DFT results

Compound & Space group & Functional & Result & measured \\
\hline
orthorhombic Bi3O2F5 & Pnma & r²SCAN & distance to the convex hull 16 meV/atom; atomization energy per atom 3.91 eV/atom; mass density 8.52 g/cm^3; heat of formation with spin-orbit effects included -2.053 eV/atom & - \\
NASICON-type NaHf2(AsO4)3 & - & r²SCAN & distance to the convex hull 0.0 meV/atom; atomization energy per atom 5.43 eV/atom; mass density 4.76 g/cm^3; heat of formation with spin-orbit effects included -2.290 eV/atom & - \\
rhombohedral KCa2PuO6 & R3 & r²SCAN & distance to the convex hull 28 meV/atom; atomization energy per atom 5.27 eV/atom; mass density 4.85 g/cm^3; heat of formation with spin-orbit effects included -2.808 eV/atom & - \\
monoclinic MgV3I8 & C2/m & r2SCAN+U+rVV10 & distance to the convex hull 0.0 meV/atom; mass density 4.99 g/cm^3; heat of formation with spin-orbit effects included -0.867 eV/atom & - \\
monoclinic Cr2S3 & P2_1/m & r²SCAN & distance to the convex hull 13 meV/atom; atomization energy per atom 4.20 eV/atom; mass density 3.79 g/cm^3 & Cr2S3 (phase not stated): cohesive energy = 4.05 eV per atom (heats of formation), density = 3.77 g/cm³ (292 K) \\
CsRb4F5 & C2/m & r²SCAN & distance to the convex hull 5 meV/atom; atomization energy per atom 3.67 eV/atom; mass density 4.06 g/cm^3 & - \\
Rb2PbUTe4 & P2/m & r2SCAN+rVV10 & distance to the convex hull 0.0 meV/atom; atomization energy per atom 3.65 eV/atom; mass density 6.03 g/cm^3; heat of formation with spin-orbit effects included -1.021 eV/atom & - \\
HgS2O7 & P21/c & r²SCAN & distance to the convex hull 0.0 meV/atom; atomization energy per atom 3.78 eV/atom; mass density 4.44 g/cm^3; heat of formation with spin-orbit effects included -1.148 eV/atom & - \\
orthorhombic CsAg2VSe4 & Ama2 & r2SCAN+rVV10 & distance to the convex hull 3 meV/atom; atomization energy per atom 3.58 eV/atom; mass density 5.11 g/cm^3 & - \\
monoclinic K3UO4 & P2/c & r2SCAN+U & distance to the convex hull 0.0 meV/atom; mass density 4.85 g/cm^3 & - \\
triclinic C12H12Br2HgN2 & P-1 & r2SCAN+rVV10 & distance to the convex hull 192 meV/atom; atomization energy per atom 4.72 eV/atom; mass density 2.75 g/cm^3; heat of formation with spin-orbit effects included -0.100 eV/atom & - \\
Fr2PdP2 & Cmcm & r2SCAN+rVV10 & distance to the convex hull 0.0 meV/atom; mass density 6.26 g/cm^3; heat of formation with spin-orbit effects included -0.616 eV/atom & - \\